Computed values

r2SCAN+SOC gives holes in Sr3P4O13 (P-1) (remark: The holes are so heavy that they may hop rather than move in bands, which the calculation assumes) a Seebeck coefficient at 600 K (doping 1e+18 per cm³) of 748 μV/K, a Seebeck coefficient at 600 K (doping 1e+19 per cm³) of 549 μV/K, a Seebeck coefficient at 600 K (doping 1e+20 per cm³) of 350 μV/K and a Seebeck coefficient at 600 K (doping 1e+21 per cm³) of 146 μV/K.
HSE06+SOC predicts that conduction-band electrons in Ca<sub>3</sub>La<sub>4</sub>O<sub>9</sub> (R3) has a Seebeck coefficient at 600 K (doping 1e+18 per cm³) of -500 μV/K, a Seebeck coefficient at 600 K (doping 1e+19 per cm³) of -304 μV/K and a Seebeck coefficient at 600 K (doping 1e+20 per cm³) of -128 μV/K.
HSE06+SOC gives valence-band holes in pyrochlore calcium pyroantimonate a Seebeck coefficient at 600 K (doping 1e+18 per cm³) of 812 μV/K, a Seebeck coefficient at 600 K (doping 1e+19 per cm³) of 614 μV/K, a Seebeck coefficient at 600 K (doping 1e+20 per cm³) of 416 μV/K and a Seebeck coefficient at 600 K (doping 1e+21 per cm³) of 219 μV/K.
HSE06+SOC predicts that electrons in TiS2 (R-3m) has a Seebeck coefficient at 600 K (doping 1e+18 per cm³) of -507 μV/K, a Seebeck coefficient at 600 K (doping 1e+19 per cm³) of -491 μV/K, a Seebeck coefficient at 600 K (doping 1e+20 per cm³) of -298 μV/K and a Seebeck coefficient at 600 K (doping 1e+21 per cm³) of -129 μV/K.
r2SCAN+SOC predicts that valence-band holes in aluminum monoselenide (P6<sub>3</sub>/mmc) has a Seebeck coefficient at 600 K (doping 1e+18 per cm³) of 593 μV/K, a Seebeck coefficient at 600 K (doping 1e+19 per cm³) of 395 μV/K and a Seebeck coefficient at 600 K (doping 1e+20 per cm³) of 201 μV/K.
r2SCAN+SOC gives holes in BiAsO4 (P21/c) a Seebeck coefficient at 600 K (doping 1e+18 per cm³) of 765 μV/K, a Seebeck coefficient at 600 K (doping 1e+19 per cm³) of 566 μV/K, a Seebeck coefficient at 600 K (doping 1e+20 per cm³) of 368 μV/K and a Seebeck coefficient at 600 K (doping 1e+21 per cm³) of 174 μV/K.
r2SCAN+SOC predicts that conduction-band electrons in Ag<sub>2</sub>HgS<sub>2</sub>SnTe<sub>2</sub> (Fmm2) (remark: The undoped crystal's own electrons and holes change the coefficient by 10 μV/K or more up to 10¹⁸ per cm³ at 300 K, up to 10¹⁹ at 600 K and up to 10²⁰ at 900 K, and the second set's often at heavier doping and lower temperature too. Those values hang on the overlap, and on giving electrons and holes the same relaxation time. r2SCAN can close a real gap. HSE06 gives these bands a gap of 0.29 eV) has a Seebeck coefficient at 600 K (doping 1e+18 per cm³) of -16 μV/K, a Seebeck coefficient at 600 K (doping 1e+19 per cm³) of -54 μV/K and a Seebeck coefficient at 600 K (doping 1e+20 per cm³) of -90 μV/K.
HSE06+SOC predicts that holes in InSbSe4 (P2/m) has a Seebeck coefficient at 600 K (doping 1e+18 per cm³) of -20 μV/K, a Seebeck coefficient at 600 K (doping 1e+19 per cm³) of 31 μV/K, a Seebeck coefficient at 600 K (doping 1e+20 per cm³) of 200 μV/K and a Seebeck coefficient at 600 K (doping 1e+21 per cm³) of 104 μV/K.